First-principles data

NiAs-type BiNi (space group P63/mmc) | PBE | unit cell volume 79.08 Å³ | number of formula units Z 2
MgCu2-type SrAl2 (space group Fd-3m) | r²SCAN+SOC | unit cell volume 564.4 Å³ | number of atoms in the cell 24
Sc5Ge3 (space group P63/mcm) | r2SCAN | volume of the conventional unit cell (Z = 2) 321.9 Å³
AgCuSn (space group R3m, rhombohedral) | PET-MAD-S 1.6 (machine-learned potential) | cell volume V (hexagonal axes, Z = 3) 163.2 Å³
WSi2C3 (space group I-4m2, tetragonal) | r2SCAN | volume of the unit cell 135.6 Å³ | number of atoms in the cell 12
IrZn2 (space group Cmmm, orthorhombic) | r²SCAN+rVV10 | cell volume V 162.4 Å³ | number of formula units Z 4
CaLi (space group Pm-3m, cubic) | PET-MAD-S 1.6 (machine-learned potential) | volume of the unit cell (Z = 1) 63.24 Å³
NbBeSi (space group P4/nmm) | r2SCAN | unit-cell volume 78.24 Å³ | number of formula units Z 2
PrCOB (space group Cm, monoclinic) | r2SCAN | unit cell volume 461.9 Å³ | number of formula units Z 2 | volume per atom 12.83 Å³
Zr7RhInAl (space group P4/mmm, tetragonal) | r2SCAN | conventional cell volume (Z = 2) 421.6 Å³
delta-AuSn | LDA | cell volume V (Z = 2) 88.11 Å³
Ta4GaSe4S4 (space group F-43m, cubic) | r2SCAN | unit cell volume (52 atoms) 1098 Å³ | volume per atom 21.12 Å³
C15 YRh2 | PET-OMATPES (a learned potential that was trained on r²SCAN), at its own relaxed structure and not DFT's | cell volume 423.4 Å³ | number of formula units Z 8
Nb4Ga2C (space group Fd-3m, cubic) | r2SCAN | unit cell volume 1699 Å³ | number of formula units Z 16 | volume per atom 15.17 Å³
Fe4CoNi (space group P2/m, monoclinic) | r2SCAN | cell volume V (Z = 1) 69.33 Å³ | volume per atom 11.56 Å³
Pt3NiSi4 (space group Pm, monoclinic) | PET-OMat-S (machine-learned potential) | unit-cell volume (8 atoms) 116.3 Å³